{"compound": "HgMg2Te3", "space_group": "Cc", "method": "r2SCAN+rVV10 and r2SCAN", "remark": "signs depend on the cell's orientation", "piezoelectric matrix element d31 (strain-charge form) [pC/N]": 2.0, "piezoelectric matrix element d32 (strain-charge form) [pC/N]": 1.8, "piezoelectric matrix element d33 (strain-charge form) [pC/N]": -3.6, "piezoelectric matrix element d35 (strain-charge form) [pC/N]": 0.7}
{"compound": "AlGd3NiS7", "space_group": "P63", "method": "r2SCAN and HSE06", "remark": "signs depend on the cell's orientation", "piezoelectric matrix element d14 (strain-charge form) [pC/N]": -0.3, "piezoelectric matrix element d15 (strain-charge form) [pC/N]": 2.8, "piezoelectric matrix element d31 (strain-charge form) [pC/N]": 4.0, "piezoelectric matrix element d33 (strain-charge form) [pC/N]": -12.1}
{"compound": "HgZnS2", "space_group": "Pmc21", "method": "r²SCAN", "remark": "signs depend on the cell's orientation", "piezoelectric matrix element d15 (strain-charge form) [pC/N]": -14.2, "piezoelectric matrix element d24 (strain-charge form) [pC/N]": -11.1, "piezoelectric matrix element d31 (strain-charge form) [pC/N]": -3.5, "piezoelectric matrix element d32 (strain-charge form) [pC/N]": -5.4, "piezoelectric matrix element d33 (strain-charge form) [pC/N]": 7.2}
{"compound": "AlPt2SbZr2", "space_group": "I-42d", "method": "r²SCAN", "remark": "signs depend on the cell's orientation", "piezoelectric matrix element d14 (strain-charge form) [pC/N]": -2.9, "piezoelectric matrix element d36 (strain-charge form) [pC/N]": -2.4}
{"compound": "monocalcium aluminate", "space_group": "P21", "method": "r²SCAN", "remark": "signs depend on the cell's orientation", "piezoelectric matrix element d34 (strain-charge form) [pC/N]": 0.8, "piezoelectric matrix element d36 (strain-charge form) [pC/N]": -2.6}
{"compound": "Bi2InMnO6", "space_group": "P1", "method": "r2SCAN+U and HSE06", "remark": "signs depend on the cell's orientation", "piezoelectric matrix element d31 (strain-charge form) [pC/N]": -6.7, "piezoelectric matrix element d32 (strain-charge form) [pC/N]": -6.5, "piezoelectric matrix element d33 (strain-charge form) [pC/N]": 29.1, "piezoelectric matrix element d34 (strain-charge form) [pC/N]": 7.3, "piezoelectric matrix element d35 (strain-charge form) [pC/N]": -8.2, "piezoelectric matrix element d36 (strain-charge form) [pC/N]": -1.0}
{"compound": "yttrium orthoaluminate", "space_group": "Pmc21", "method": "r²SCAN", "remark": "signs depend on the cell's orientation", "piezoelectric matrix element d15 (strain-charge form) [pC/N]": 3.0, "piezoelectric matrix element d24 (strain-charge form) [pC/N]": 9.5, "piezoelectric matrix element d31 (strain-charge form) [pC/N]": -16.9, "piezoelectric matrix element d32 (strain-charge form) [pC/N]": 14.6, "piezoelectric matrix element d33 (strain-charge form) [pC/N]": 21.7}
{"compound": "sodium pentafluoroantimonate(III)", "space_group": "P212121", "method": "r²SCAN", "remark": "signs depend on the cell's orientation", "piezoelectric matrix element d14 (strain-charge form) [pC/N]": -1.3, "piezoelectric matrix element d25 (strain-charge form) [pC/N]": -6.6, "piezoelectric matrix element d36 (strain-charge form) [pC/N]": -7.0}